{"compound": "C12H12N2O4S2", "space_group": "C2/c", "method": "r2SCAN+rVV10", "electrons per atom (filled shells, C 2p)": 2.6, "band centre from the valence band top (filled shells, C 2p) [eV]": -5.55, "electrons per atom (filled shells, H 1s)": 0.6, "band centre from the valence band top (filled shells, H 1s) [eV]": -6.07, "electrons per atom (filled shells, O 2p)": 4.3, "band centre from the valence band top (filled shells, O 2p) [eV]": -4.37}
{"compound": "BaCr6S8", "space_group": "R-3", "method": "r²SCAN", "shear modulus [GPa]": 32.5, "Young's modulus [GPa]": 81.7, "Poisson ratio": 0.26, "density [g/cm³]": 3.99, "hydrostatic bulk modulus [GPa]": 54.1, "universal anisotropy index": 0.40}
{"compound": "LaAl2CmO6", "space_group": "Imm2", "method": "r²SCAN", "mean electron mass [electron masses]": 6.20}
{"compound": "IrPtAl2", "space_group": "Cmmm", "method": "r²SCAN", "states at Fermi level with spin-orbit coupling [per eV per atom]": 0.22, "cohesive energy with spin-orbit coupling [eV/atom]": 5.66}
{"compound": "MgScAlO4", "space_group": "Imma", "method": "r²SCAN", "energy above hull [meV/atom]": 78, "cohesive energy [eV/atom]": 6.31, "density [g/cm³]": 3.62}
{"compound": "YScIn2", "space_group": "Fm-3m", "method": "r²SCAN", "interband ε2 (3 eV)": 13, "interband ε2 (5 eV)": 7.8}
{"compound": "K3TiBr6", "space_group": "P21/c", "method": "r2SCAN+U+rVV10 shifted to the HSE06 gap", "onset of direct absorption at 1 per μm [eV]": 2.77, "calculated onset above band gap [eV]": 0.05, "onset of direct absorption at 10 per μm [eV]": 4.06, "direct absorption at 589 nm [per μm]": 0.00, "efficiency of an ideal solar cell 0.5 μm thick by direct absorption [%]": 1.9}
{"compound": "Sc4RhZn3", "space_group": "P4/mmm", "method": "r²SCAN", "electrons per atom (filled shells, Sc 3d)": 2.0, "band centre from the Fermi level (filled shells, Sc 3d) [eV]": -1.83, "electrons per atom (filled shells, Rh 4d)": 8.5, "band centre from the Fermi level (filled shells, Rh 4d) [eV]": -2.90, "electrons per atom (filled shells, Zn 3d)": 9.9, "band centre from the Fermi level (filled shells, Zn 3d) [eV]": -7.25}
{"compound": "film of tetragonal Sn (101) on C15 LuIr2 (110)", "method": "r2SCAN+rVV10", "work of separation [J/m²]": 3.29, "shortest distance across [Å]": 2.63, "contact potential [eV]": -0.38}
{"compound": "Ba2PdAg3Ga4", "space_group": "P-4m2", "method": "WC", "density of states within about 0.2 eV of the Fermi level [states/eV per atom]": 0.584}
{"compound": "CuTa2Se5", "space_group": "Cmcm", "method": "r2SCAN+rVV10", "resistivity times mean free path along worst axis [×10⁻¹⁶ Ω m²]": 569}
{"compound": "Ba4La3F17", "space_group": "P1", "system": "oxygen substitutional on fluorine, Wyckoff position 1a (0.06, 0.29, 0.96)", "method": "r2SCAN with HSE06 band edges", "zero phonon line (electron capture at charge 0) [eV]": 5.22, "relaxation energy (electron capture at charge 0) [eV]": 2.03, "mean phonon energy (electron capture at charge 0) [meV]": 33, "lower bound on the Huang Rhys factor (electron capture at charge 0)": 61.3, "emission peak if radiative (electron capture at charge 0) [eV]": 3.20}
{"compound": "SrZnMnF6", "space_group": "P312", "method": "r2SCAN+U and HSE06", "strongest infrared line [cm-1]": 317, "strongest infrared line's intensity [km/mol]": 1069, "total infrared intensity [km/mol]": 1977, "highest polar longitudinal frequency [cm-1]": 463}
{"compound": "PtInS4", "space_group": "R-3m", "method": "r2SCAN+rVV10", "net moment [μB per atom]": 0.00}
{"compound": "CaEu(OH)2Cl2", "space_group": "P3m1", "method": "r²SCAN", "hole mass (in the ab plane) [m_e]": 14}
{"compound": "KCoO2", "space_group": "P4/nmm", "method": "B3LYP", "remark": "not the ground state", "net moment [μB per atom]": 1.00}
{"compound": "Pd12AuSn3", "space_group": "P4/mmm", "method": "r²SCAN", "mean Bader basin volume (Pd) [Å³]": 15.9, "mean Bader basin volume (Au) [Å³]": 17.7, "mean Bader basin volume (Sn) [Å³]": 15.4}
{"compound": "YIn(BO3)2", "space_group": "R-3", "system": "at 300 K", "method": "r²SCAN", "cubic forces at classical thermal displacements percent of harmonic": 14, "four phonon percent of heat carrying phonons scattering": 5, "tunnelling percent of conductivity": 3}
{"compound": "Ba2Cu2S3", "space_group": "C2/m", "method": "r2SCAN+rVV10", "mean Bader charge (Ba) [e]": 1.44, "mean Bader charge (Cu) [e]": 0.37, "mean Bader charge (S) [e]": -1.21}
{"compound": "glassy C64H26B10 (density 2.076 g/cm³)", "method": "r2SCAN+rVV10", "remark": "a learned potential made the glass; this method failed its lab check; its conductivities tend to be low", "Allen-Feldman thermal conductivity (600 K) [W/(m K)]": 2.08}
{"compound": "ScTaO4(100) surface", "space_group": "P-421m", "method": "r²SCAN", "surface energy [J/m²]": 1.24}
{"compound": "BaTe2O6", "space_group": "Cmcm", "method": "r2SCAN+rVV10", "net moment [μB per atom]": 0.00}
{"compound": "Lu3Co2Zn", "space_group": "P4/mmm", "method": "PBEsol+SOC", "density of states within about 0.2 eV of the Fermi level [states/eV per atom]": 0.576, "largest spin moment on one atom [μB]": 0.447, "largest orbital moment on one atom, in size [μB]": 0.041}
{"compound": "Sr3Al2N4", "space_group": "Pnna", "method": "r²SCAN", "mean Bader charge (Sr) [e]": 1.45, "mean Bader charge (Al) [e]": 2.43, "mean Bader charge (N) [e]": -2.31}